We ran PBEsol+SOC on CrMn2Pd in Fm-3m and found that its total magnetic moment is 9.80 μB per formula unit.

When Ta3Au in P4/nmm is calculated with DFT-r2SCAN, the total magnetic moment is 0.00 μB/formula unit.

When NaZnP in F-43m is calculated with DFT-PBE, the magnetic moment is 0.00 μB/formula unit.

We ran DFT-PBE on Ni7Zn6Ge2 in Fd-3m and found that its magnetic moment per formula unit is 0.00 μB.

We ran r²SCAN+U on Li3CrCl6 in C2/m (remark: the magnetic order is undecided) and found that its net magnetisation is 3.0 μB per formula unit.

When PbMgSi2O6 in C2/c is calculated with DFT-r2SCAN, the net moment is 0.00 μB/formula unit.

When RhPd3 in I4/mmm is calculated with DFT (LDA), the net magnetisation is 0.60 μB per formula unit.

We ran r²SCAN+rVV10 on dreyerite (BiVO4) and found that its total spin moment is 0.00 μB/formula unit.

We ran r²SCAN+U on AcNiRuO6 in P312 and found that its magnetic moment is 0.00 μB/formula unit.

We ran DFT-r2SCAN on AuCd-type MoIr and found that its total spin moment per formula unit is 0.00 μB.

When Mg5Al2Te4Se4 in I-4m2 is calculated with r²SCAN+rVV10, the net magnetic moment is 0.00 μB per formula unit.

When Sr2IrO4 in P2/m is calculated with DFT-HSE06 (remark: another spin order may be lower), the magnetic moment is 1.00 μB per formula unit.

We ran DFT-r2SCAN on SrCaHf2O6 in Pmn21 and found that its total spin moment per formula unit is 0.00 μB.

When Cd6BeCoCr16S32 in P3m1 is calculated with DFT-r2SCAN, the magnetic moment is 45.00 μB/formula unit.

When Zr3Co5Ni16 in P-43m is calculated with DFT-r2SCAN, the total spin moment per formula unit is 15.04 μB.

When K2PdICl4 in P2_1/c is calculated with HSEsol, the net magnetic moment is 0.00 μB per formula unit.

We ran DFT-r2SCAN on RhRu2O6 in P2_1/c and found that its net magnetisation is 0.00 μB per formula unit.

We ran DFT-PBE on SmRu2 in P6/mmm (remark: 4f moments left out) and found that its total magnetic moment is 0.00 μB per formula unit.

We ran DFT (LDA) on Fe12Pt2SiGe in I4/mmm (remark: another spin order may be lower) and found that its total spin moment is 27.2 μB/formula unit.

When K2UOS3 in Immm is calculated with DFT-r2SCAN, the net moment is 0.00 μB/formula unit.

We ran DFT-r2SCAN on KYC3 in Pmmn and found that its total magnetic moment is 0.00 μB per formula unit.

We ran DFT-r2SCAN on Ca2CrReO6 in Fm-3m and found that its magnetic moment is 1.0 μB per formula unit.

We ran DFT-r2SCAN on Sr2Lu4ZnO9 in C2/m and found that its magnetic moment is 0.00 μB per formula unit.

We ran DFT-PBE on Sr4Bi3 in I-43d and found that its net moment is 0.00 μB/formula unit.

We ran DFT-PBE on Pt2Be in I4/mmm and found that its total spin moment is 0.00 μB per formula unit.

We ran DFT-r2SCAN on ZrTcB4 in Cmmm and found that its magnetic moment is 0.00 μB/formula unit.

When Li2Ag4As2TeS7 in Pm is calculated with DFT-r2SCAN, the net magnetic moment is 0.00 μB per formula unit.

We ran DFT-r2SCAN on Ag5Cu2I8 in P-42m and found that its magnetic moment is 0.00 μB per formula unit.

We ran DFT-r2SCAN on KAuH2 in R-3m and found that its total magnetic moment is 0.00 μB per formula unit.

We ran DFT-r2SCAN on ScZr in P-6m2 and found that its magnetic moment is 0.29 μB/formula unit.

We ran DFT-PBE on MnTiO3 in Imma (remark: not the ground state) and found that its total magnetic moment is 5.0 μB per formula unit.

We ran DFT-PBE on Li2MgMn3O8 in R-3m (remark: other calculations of this phase find no net moment) and found that its net magnetic moment per f.u. is 9.00 μ_B.